Computed values

We ran MACE-MPA-0+D3(BJ) (machine-learned potential) on monoclinic ordered Zr₀.₅Ti₀.₅Se₂Br₂ [C2, #5] and found that its unit cell volume is 522.9 Å³, its number of atoms in the cell is 20 and its volume per atom is 26.15 Å³.
When rhombohedral Cu₃NiSeTe₃ [R3m, #160] is calculated with AM05, the unit cell volume (hexagonal axes) is 522.8 Å³ and the number of formula units Z is 3.
When hexagonal Fe₃GeTe₂ [P6₃/mmc, #194] is calculated with r²SCAN+rVV10, the volume of the unit cell (Z = 2) is 233.3 Å³ and the volume per atom is 19.44 Å³.
We ran MACE-MPA-0 (machine-learned potential) on monoclinic AlO₃Sc [Cm, #8] and found that its cell volume V is 216.6 Å³ and its number of atoms in the cell is 20.
We ran r2SCAN meta-GGA on hexagonal Mo₂NOs₂ [P6₃/mmc, #194] and found that its conventional cell volume (10 atoms) is 127.4 Å³.
When orthorhombic K₄LiN₃Sn₂ [P2₁2₁2₁, #19] is calculated with r2SCAN meta-GGA, the volume of the unit cell is 2202 Å³, the number of formula units Z is 8 and the volume per atom is 27.53 Å³.
When rhombohedral Al₃GaSrY [R3m, #160] is calculated with HSE06 hybrid DFT, the unit cell volume (hexagonal axes, 18 atoms) is 387.6 Å³.
We ran mBEEF on hexagonal IrSrZn [P6̄m2, #187] and found that its cell volume V is 68.88 Å³ and its number of atoms in the cell is 3.